Compound; Space group; Theory; Result
Sr5CaO6; C2/m, no. 12; rigid-ion Morse (force field); "volume of the unit cell 394.0 Å³; number of atoms in the cell 24; volume per atom 16.42 Å³"
NaLaHf2O6; Fm-3m, no. 225; LDA; "volume of the unit cell 529.7 Å³; number of formula units Z 4; volume per atom 13.24 Å³"
HgTlAlSeTe3; P1, no. 1; r²SCAN+D3(BJ)-ATM; "volume of the unit cell 227.0 Å³; number of atoms in the cell 7"
In3Al2As4P; P1, no. 1; PBEsol; "volume of the unit cell 253.2 Å³; number of formula units Z 1"
Sn3Sb2Se6; P-31m; r²SCAN-L; "volume of the unit cell (Z = 1) 321.8 Å³; volume per atom 29.25 Å³"
In5GaN4As2; P31m; r2SCAN; "volume of the unit cell 221.3 Å³; number of atoms in the cell 12"
YGaSc3InN6; Cm, no. 8; PET-OMAD-S (machine-learned potential); volume of the unit cell (Z = 2) 280.9 Å³
Mg2CaSn2S5; I4/mmm, no. 139; SevenNet-0 (machine-learned potential); volume of the unit cell (20 atoms) 448.3 Å³
In2GaAlSb4; I-4, no. 82; PET-OMat-S+D3(BJ) (machine-learned potential); "volume of the unit cell 509.2 Å³; number of formula units Z 2"
Sr2Mg2Ag15; R-3m, no. 166; r2SCAN; volume of the unit cell (hexagonal axes, 57 atoms) 1157 Å³
Ag3O; P-31m, no. 162; r²SCAN+rVV10; "volume of the unit cell 119.8 Å³; number of formula units Z 2"
CrGeTe4; Imma, no. 74; r²SCAN+rVV10; "volume of the unit cell 665.3 Å³; number of formula units Z 4"
Li4Cr5O10; R-3m, no. 166; r2SCAN; "volume of the unit cell (hexagonal axes) 520.4 Å³; number of atoms in the cell 57"
Pd5PtCu2; I4/mmm; r2SCAN; volume of the unit cell (16 atoms) 226.8 Å³
D03 TaW3; -; revTPSS; "volume of the unit cell 256.5 Å³; number of formula units Z 4"
Ta5MoSi8; Amm2; PBEsol; "volume of the unit cell 412.5 Å³; number of formula units Z 2"